{"compound": "MnBiAsO5", "space_group": "P-1", "system": "Al_Mn defect, 1 out of 4", "method": "r2SCAN", "unit-cell parameter a [angstrom]": 5.311, "b [angstrom]": 6.811, "c [angstrom]": 7.004, "doped-site bond distance d_avg, averaged over the 6 nearest neighbours [angstrom]": 1.936, "lattice volume change on a per-atom basis [%]": -1.868}
{"compound": "HfSnS4", "space_group": "P-3m1", "method": "r2SCAN+D3(BJ)", "unit-cell parameter a [angstrom]": 3.639, "c [angstrom]": 23.62}
{"compound": "Na2Pd3O4", "space_group": "Immm", "method": "PBEsol", "unit-cell parameter a [angstrom]": 3.048, "b [angstrom]": 5.428, "c [angstrom]": 13.20}
{"compound": "pyrite-type PbO2", "space_group": "Pa-3", "system": "Ga substituting for Pb, 1 in 8", "method": "r2SCAN", "unit-cell parameter a [angstrom]": 5.307, "doped-site bond distance d_avg, averaged over the 6 nearest neighbours [angstrom]": 2.040, "lattice volume change on a per-atom basis [%]": -3.280}
{"compound": "LiLaGe2", "space_group": "Pnma", "system": "Al_Ge defect (4-fold site), 1 out of 16", "method": "r2SCAN", "unit-cell parameter a [angstrom]": 7.929, "b [angstrom]": 4.029, "c [angstrom]": 10.92, "doped-site bond distance d_avg, averaged over the 4 nearest neighbours [angstrom]": 2.618, "lattice volume change on a per-atom basis [%]": 0.827}
{"compound": "NbPtS2Se2", "space_group": "Pm", "system": "under 4 GPa", "method": "r2SCAN+D3(BJ)", "unit-cell parameter a [angstrom]": 5.535, "b [angstrom]": 3.475, "c [angstrom]": 5.866, "theoretical density [g cm⁻³]": 7.507, "nearest-neighbor distance averaged over all atoms [angstrom]": 2.450, "minimum first-shell coordination distance d_min of Pt [angstrom]": 2.383}
{"compound": "CrAu5", "space_group": "Cmmm", "system": "-1.5% biaxial strain in the (001) plane", "method": "r2SCAN", "unit-cell parameter a [angstrom]": 4.093, "b [angstrom]": 12.12, "c [angstrom]": 4.125, "theoretical density [g cm⁻³]": 16.83, "nearest-neighbor distance averaged over all atoms [angstrom]": 2.850, "minimum first-shell coordination distance d_min of Cr [angstrom]": 2.845}
{"compound": "La7YO12", "space_group": "Pm", "system": "ε_biax = -0.8% in the (001) plane", "method": "HSE06", "unit-cell parameter a [angstrom]": 6.198, "b [angstrom]": 3.527, "c [angstrom]": 13.98, "theoretical density [g cm⁻³]": 6.811, "nearest-neighbor distance averaged over all atoms [angstrom]": 2.373, "minimum first-shell coordination distance d_min of La [angstrom]": 2.311}
{"compound": "RuCo4Ag3", "space_group": "P1", "method": "PBEsol", "unit-cell parameter a [angstrom]": 2.620, "b [angstrom]": 4.886, "c [angstrom]": 8.878, "theoretical density [g cm⁻³]": 10.36, "nearest-neighbor distance averaged over all atoms [angstrom]": 2.474, "average distance d_avg from Co to the 12 nearest atoms [angstrom]": 2.566}
{"compound": "C12H8N2Te4", "space_group": "P-1", "method": "r2SCAN+D3(BJ)", "unit-cell parameter a [angstrom]": 3.460, "b [angstrom]": 9.155, "c [angstrom]": 10.80, "theoretical density [g cm⁻³]": 3.425, "nearest-neighbor distance averaged over all atoms [angstrom]": 1.346, "minimum first-shell coordination distance d_min of Te [angstrom]": 1.710}
{"compound": "MgCdHg2Se4", "space_group": "P-1", "system": "-2.4% biaxial strain in the (010) plane", "method": "r2SCAN", "unit-cell parameter a [angstrom]": 4.512, "b [angstrom]": 7.181, "c [angstrom]": 13.12, "theoretical density [g cm⁻³]": 6.797, "nearest-neighbor distance averaged over all atoms [angstrom]": 2.529, "minimum first-shell coordination distance d_min of Hg [angstrom]": 2.497}
{"compound": "HfSnGe2O8", "space_group": "Imm2", "method": "HSE06", "unit-cell parameter a [angstrom]": 6.502, "b [angstrom]": 6.559, "c [angstrom]": 6.094, "theoretical density [g cm⁻³]": 7.290, "nearest-neighbor distance averaged over all atoms [angstrom]": 1.904, "min. internuclear distance [angstrom]": 1.857}